First-principles data

Formula; Symmetry; Method; Remark; Result; expt.
Ti3Ru5; P4/mmm; PET-OMat-S (machine-learned potential); -; "shear modulus (Hill average) 89.76 GPa; Young's modulus (Hill average) 236.3 GPa; elastic constant C11 346.3 GPa; elastic constant C12 148.2 GPa; elastic constant C13 151.8 GPa; elastic constant C33 331.9 GPa"; -
Hf₅VRu₄; P4/mmm; PET-OMat-S (machine-learned potential); not the ground state; "shear modulus (Hill average) 81.97 GPa; Young's modulus (Hill average) 212.1 GPa; elastic constant C11 319.3 GPa; elastic constant C12 89.36 GPa; elastic constant C13 105.5 GPa; elastic constant C33 302.2 GPa"; -
IrNi₃Cu₃; I4mm; MACE-MPA-0 (machine-learned potential); -; "shear modulus (Hill average) 68.57 GPa; Young's modulus (Hill average) 183.4 GPa; elastic constant C11 294.8 GPa; elastic constant C12 113.9 GPa; elastic constant C13 160.1 GPa; elastic constant C33 232.2 GPa"; -
Hf₃S₃Se₂Te; R3; PET-OMAD-S+D3(BJ) (machine-learned potential); -; "shear modulus (Hill average) 30.37 GPa; Young's modulus (Hill average) 73.29 GPa; elastic constant C11 113.2 GPa; elastic constant C12 21.73 GPa; elastic constant C13 15.63 GPa; elastic constant C33 60.32 GPa"; -
ordered AlAs₀.₄Sb₀.₆; I4̄m2; PET-OMAD-S (machine-learned potential); -; "shear modulus (Hill average) 29.77 GPa; Young's modulus (Hill average) 75.76 GPa; elastic constant C11 100.0 GPa; elastic constant C12 23.34 GPa; elastic constant C13 42.78 GPa; elastic constant C33 81.28 GPa"; -
ZrNi₂Cu; P4/mmm; MACE-MPA-0 (machine-learned potential); -; "shear modulus (Hill average) 48.84 GPa; Young's modulus (Hill average) 132.1 GPa; elastic constant C11 175.3 GPa; elastic constant C12 135.3 GPa; elastic constant C13 122.8 GPa; elastic constant C33 242.4 GPa"; -
CdTe; Cmc2₁; r2SCAN; -; "shear modulus (Hill average) 13.69 GPa; Young's modulus (Hill average) 36.91 GPa; Poisson's ratio (Hill average) 0.348; longitudinal speed of sound in a polycrystal 3.224 km/s; transverse speed of sound in a polycrystal 1.557 km/s; elastic Debye temperature 158.8 K"; "CdTe (F-43m): shear modulus = 14 GPa (polycrystal, 298 K), Poisson's ratio = 0.4, longitudinal speed of sound = 3.08 km/s; CdTe (cubic, F-43m): Young's modulus = 36.52 GPa; CdTe (phase not stated): Debye temperature = 158 K (low-temperature limit); CdTe (zincblende, F-43m): transverse speed of sound = 1.7 km/s (300 K)"
FeRhCoSi; F4̄3m; HISS; doubtful: the cell is unstable against strain in DFT; "shear modulus (Hill average) 106.9 GPa; Young's modulus (Hill average) 275.7 GPa; elastic constant C11 326.9 GPa; elastic constant C12 164.2 GPa; elastic constant C44 128.4 GPa; Poisson's ratio (Hill average) 0.290"; -
Ga3AlAsSb2P; Pm; PBEsol; -; "shear modulus (Hill average) 37.38 GPa; Young's modulus (Hill average) 93.62 GPa; highest zone-centre vibration of the computed cell 403.1 cm⁻¹; energy of mixing from Ga3AlAsSb3 and Ga3AlAsP3 in the Pmm2 structure 16.14 meV/atom; Poisson's ratio (Hill average) 0.252; Vickers hardness (empirical estimate) 5.645 GPa"; -
TaWRuNi₅; Amm2; MACE-MPA-0 (machine-learned potential); -; "shear modulus (Hill average) 84.51 GPa; Young's modulus (Hill average) 225.0 GPa; Poisson's ratio (Hill average) 0.331; longitudinal speed of sound in a polycrystal 5.168 km/s; transverse speed of sound in a polycrystal 2.597 km/s; elastic Debye temperature 372.8 K"; -
W3Mo4; Fmm2; EAM (force field); -; "shear modulus (Hill average) 138.2 GPa; Young's modulus (Hill average) 357.2 GPa; Poisson's ratio (Hill average) 0.292; longitudinal speed of sound in a polycrystal 5.786 km/s; transverse speed of sound in a polycrystal 3.135 km/s; elastic Debye temperature 415.2 K"; -
BeZn3S2Se2; Amm2; PET-OMAD-S (machine-learned potential); -; "shear modulus (Hill average) 34.73 GPa; Young's modulus (Hill average) 89.70 GPa; Poisson's ratio (Hill average) 0.291; longitudinal speed of sound in a polycrystal 5.076 km/s; transverse speed of sound in a polycrystal 2.755 km/s; elastic Debye temperature 340.7 K"; -
Sr₂Au; I4/mcm; PET-MAD-S 1.6 (machine-learned potential); -; "shear modulus (Hill average) 10.24 GPa; Young's modulus (Hill average) 27.12 GPa; elastic constant C11 50.95 GPa; elastic constant C12 19.75 GPa; elastic constant C13 12.45 GPa; elastic constant C33 43.37 GPa"; -
CsSnSbBr₆; P312; PET-OMat-S (machine-learned potential); -; "shear modulus (Hill average) 2.84 GPa; Young's modulus (Hill average) 7.71 GPa; elastic constant C11 16.86 GPa; elastic constant C12 11.54 GPa; elastic constant C13 6.51 GPa; elastic constant C33 8.06 GPa"; -
YGaN₂; P3m1; PBEsol; -; "shear modulus (Hill average) 37.31 GPa; Young's modulus (Hill average) 102.1 GPa; elastic constant C11 186.7 GPa; elastic constant C12 90.44 GPa; elastic constant C13 105.9 GPa"; -
Ag₂SnSbSe₄; P2/m; PET-OMat-S (machine-learned potential); -; "shear modulus (Hill average) 18.90 GPa; Young's modulus (Hill average) 51.08 GPa; Poisson's ratio (Hill average) 0.351; longitudinal speed of sound in a polycrystal 3.509 km/s; transverse speed of sound in a polycrystal 1.680 km/s; elastic Debye temperature 195.2 K"; -
LuFeSi; P4/nmm; MACE-MPA-0 (machine-learned potential); -; "shear modulus (Hill average) 61.45 GPa; Young's modulus (Hill average) 160.1 GPa; elastic constant C11 203.7 GPa; elastic constant C12 73.25 GPa; elastic constant C13 115.0 GPa; elastic constant C33 209.2 GPa"; -
MgO; -; r2SCAN; -; "shear modulus (Hill average) 138.7 GPa; Young's modulus (Hill average) 328.6 GPa; elastic constant C11 324.3 GPa; elastic constant C12 98.14 GPa; elastic constant C44 159.0 GPa"; shear modulus = 130.2 GPa (periclase (rocksalt), 298 K, adiabatic), Young's modulus = 332 GPa (Kodak Irtran 5), C11 = 289.2 GPa (single crystal, 298 K), C12 = 91 GPa (rock-salt), C44 = 151.4 GPa (NaCl type, single crystal)
Cd₅S₃SeTe; R3m; Stillinger-Weber (force field); -; "shear modulus (Hill average) 32.39 GPa; Young's modulus (Hill average) 81.30 GPa; elastic constant C11 99.95 GPa; elastic constant C12 33.71 GPa; elastic constant C13 31.11 GPa; elastic constant C33 106.3 GPa"; -
PbO; P6₃/mmc; PBEsol; -; "shear modulus (Hill average) 34.83 GPa; Young's modulus (Hill average) 93.16 GPa; elastic constant C11 131.2 GPa; elastic constant C12 61.94 GPa; elastic constant C13 71.96 GPa; elastic constant C33 210.2 GPa"; -
BeHg₄SSe₄; R3m; MACE-MPA-0 (machine-learned potential); -; "shear modulus (Hill average) 13.35 GPa; Young's modulus (Hill average) 36.61 GPa; elastic constant C11 62.19 GPa; elastic constant C12 37.47 GPa; elastic constant C13 33.26 GPa; elastic constant C33 98.16 GPa"; -
CdHgZn₂S₃Se; Cm; Stillinger-Weber (force field); -; "shear modulus (Hill average) 31.08 GPa; Young's modulus (Hill average) 81.31 GPa; highest zone-centre vibration of the computed cell 428.8 cm⁻¹; energy of mixing from Hg2Zn2S3Se and Cd2Zn2S3Se in the Cm structure 2.525 meV/atom; Poisson's ratio (Hill average) 0.308; longitudinal speed of sound in a polycrystal 4.493 km/s"; -
C₁₂H₁₀Cl₂ZnN₂O₄; P1̄; rVV10; -; "shear modulus (Hill average) 8.01 GPa; Young's modulus (Hill average) 21.38 GPa; Poisson's ratio (Hill average) 0.335"; -
NaAgCd4Ga2Se8; Pm; MACE-MPA-0+D3(BJ) (machine-learned potential); -; "shear modulus (Hill average) 11.13 GPa; Young's modulus (Hill average) 30.79 GPa; highest zone-centre vibration of the computed cell 246.2 cm⁻¹; energy of mixing from AgCd2GaSe4 and NaCd2GaSe4 in the Pmn21 structure 2.332 meV/atom; Poisson's ratio (Hill average) 0.384; longitudinal speed of sound in a polycrystal 3.390 km/s"; -